Computed values

r2SCAN run on Mo2N3 in Cm finished: molybdenum 4d density of states at the Fermi energy per eV per molybdenum atom = 0.056, nitrogen 2p density of states at the Fermi energy per eV per nitrogen atom = 0.018
r²SCAN + spin-orbit coupling run on bcc Fe in Im-3m finished: net spin magnetization = 2.64 T [experimental value: saturation magnetisation = 2.16 T (α)]
r²SCAN with HSE06 band edges run on Ni₃Ge/ZnS (110) (remark: this method failed its lab check) finished: Φ_Bn = 1.35 eV, Φ_Bp = 2.00 eV
r²SCAN+U run on NiWO(PO4)2 in Pnma finished: conduction-band effective mass = 4.30 m_0
r2SCAN run on Zn₆CuPt₃ in P2₁/m, No. 11 finished: mean atomic volume = 14 Å³ per atom
r²SCAN+rVV10 run on SnTlNaBr₆ in P3̄1c, No. 163 finished: thallium 6s occupation number per atom = 2.0, occupied Tl 6s band center relative to the valence band maximum = -3.31 eV, thallium 6p occupation number per atom = 0.8, tin 5s occupation number per atom = 1.2, occupied Sn 5s band center relative to the valence band maximum = -7.71 eV, tin 5p occupation number per atom = 1.9
r2SCAN run on Y3Co8 in Im-3m finished: yttrium 4d density of states at the Fermi energy per eV per yttrium atom = 0.36, cobalt 3d density of states at the Fermi energy per eV per cobalt atom = 0.46
r²SCAN+rVV10 with HSE06 band edges run on chalcopyrite AlInAs₂, point defect Mg_In, under the most favorable growth conditions for the defect finished: formation energy at the VBM for charge state 0 = 1.06 eV, formation energy at the VBM for charge state -1 = 1.10 eV